Q: What does DFT (r2SCAN) give for Fe7Al4Ge6 (Im-3m)?
A: The permittivity at 633 nm (ε1) is 11 and the permittivity at 633 nm (ε2) is 26.

Q: What does DFT (r2SCAN) give for Pt3Rh2Ta (Fddd)?
A: The states at Fermi level with spin-orbit coupling is 0.86 per eV per atom and the cohesive energy with spin-orbit coupling is 6.05 eV/atom.

Q: What does HSE06 + SOC give for electrons in BaCa2Sb2 (P-3m1)?
A: The highest power factor over relaxation time (300 K) is 11 ×10¹⁰ W/(m K² s), the highest power factor over relaxation time (600 K) is 29 ×10¹⁰ W/(m K² s) and the highest power factor over relaxation time (900 K) is 46 ×10¹⁰ W/(m K² s).

Task: estimate the r2SCAN+rVV10 result for C17H13N3O6 (P-1).
Answer: electrons per atom (filled shells, N 2p) 1.8 and band centre from the valence band top (filled shells, N 2p) -8.34 eV

Q: What does r2SCAN+rVV10 give for BiIn (I4/m)?
A: The elastic constant (C11) is 81.1 GPa, the elastic constant (C12) is 18.0 GPa, the elastic constant (C13) is 31.3 GPa, the elastic constant (C33) is 89.1 GPa, the elastic constant (C44) is 0.1 GPa and the elastic constant (C66) is 11.8 GPa.

Task: estimate the r2SCAN+rVV10 result for FeC6H2O4N2·2H2O (P-1).
Answer: rms displacement at 298 K (Fe, a) 0.132 Å, rms displacement at 298 K (Fe, b) 0.118 Å, rms displacement at 298 K (Fe, c) 0.090 Å, rms displacement at 298 K (C, a) 0.122 Å, rms displacement at 298 K (C, b) 0.107 Å and rms displacement at 298 K (C, c) 0.092 Å

Task: estimate the hybrid DFT (HSE06) result for KAg3TeSe (P-1).
Answer: theoretical band gap 0.75 eV

Q: What does DFT (r2SCAN) give for Ir5Ni2Rh2 (C2/m)?
A: The plasma frequency is 3.47 eV, the rms Fermi velocity is 2.42 ×10⁵ m/s, the resistivity times mean free path is 11.0 ×10⁻¹⁶ Ω m², the lowest plasma frequency is 3.00 eV, the highest plasma frequency is 3.79 eV and the resistivity times mean free path along best axis is 9.21 ×10⁻¹⁶ Ω m².